Calculated properties

Compound	Symmetry	Theory	Remark	Result
tetragonal BaNa₂Se₄Si	I-42m, no. 121	SG4	-	conventional cell volume (Z = 2) 438.0 Å³
orthorhombic Cu₃Mo₄	Fmmm, no. 69	EAM (force field)	doubtful: it relaxed to a cell whose proportions differ from the given one's by over 8%	unit-cell volume (28 atoms) 415.0 Å³
YTlSnI6	P312	PBEsol	-	conventional cell volume (Z = 1) 390.8 Å³
monoclinic Cd₅F₅H₆O₇Tl	Pm, no. 6	r2SCAN+rVV10	-	unit cell volume 271.7 Å³; number of atoms in the cell 24
tetragonal Cu₂Ge₅P₈Zn	P-4, no. 81	r2SCAN+rVV10	-	unit cell volume (Z = 1) 306.1 Å³
trigonal Al₄SSeTe₂	P3m1, no. 156	PET-OMat-S+D3(BJ) (machine-learned potential)	-	unit cell volume 211.9 Å³; number of atoms in the cell 8
rhombohedral Al₃BIn₂N₆	R3, no. 146	PET-OMat-S (machine-learned potential)	-	unit cell volume (hexagonal axes, 36 atoms) 427.9 Å³
tetragonal NbSnTi₂	P4/mmm, no. 123	WC	-	cell volume 70.70 Å³; number of formula units Z 1
cubic CGaIr₃	Pm-3m, no. 221	PBEsol	-	unit-cell volume 66.27 Å³; number of formula units Z 1; volume per atom 13.25 Å³
orthorhombic Ge₂YZr	Amm2, no. 38	PBE	-	cell volume 166.3 Å³; number of atoms in the cell 8; volume per atom 20.79 Å³
trigonal Hg₂Mg₃S₆Zn	P3m1, no. 156	PBE	-	conventional cell volume (12 atoms) 286.0 Å³
cubic O₈PbSr₆	Fm-3m, no. 225	r²SCAN	-	conventional cell volume 1063 Å³; number of atoms in the cell 60; volume per atom 17.72 Å³
CaSb2	P21/m	r²SCAN	-	conventional cell volume 176.3 Å³; number of formula units Z 2
L12 GeNi₃	-	RPBE	-	unit cell volume 46.87 Å³; number of formula units Z 1
tetragonal BeK₄MgO₁₂Si₄	I-4, no. 82	r²SCAN	-	conventional cell volume (44 atoms) 791.1 Å³
hexagonal GeMnZr	P-62m, no. 189	PBEsol	-	unit cell volume 144.1 Å³; number of formula units Z 3